Calculated properties

Formula  Symmetry  System  Theory  Remark  Result
trigonal Mg2SrS3  P-3m1  Mg-site Li (LiMg), growth conditions giving the lowest defect formation energy  r2SCAN with HSE06 band edges  further charges may be stable  energy of formation for net charge +1 with the electron chemical potential at the VBM 1.10 eV; energy of formation for net charge 0 with the electron chemical potential at the VBM 1.01 eV; energy of formation for net charge -1 with the electron chemical potential at the VBM 1.49 eV
HfS3 (001) [P21/m] on a Cu2O (110) [Pn-3m] substrate  -  -  r2SCAN+rVV10  -  W_sep 0.838 J m-2; minimum atom–atom distance between film and substrate 2.17 Å; interface dipole 0.894 eV
Rb2LiLa(BO3)2  P21/c  -  r²SCAN  -  energy above hull (E_hull) 0.0 meV/atom; energy of cohesion 5.76 eV per atom; crystallographic density Dx 4.00 g/cc
BiGaO3 (001) [Pcca]/AlAs (110) [F-43m] interface  -  -  r2SCAN+rVV10 with HSE06 band edges  -  ΔEv (film relative to the substrate) -1.94 eV; ΔEc (film relative to the substrate) -0.978 eV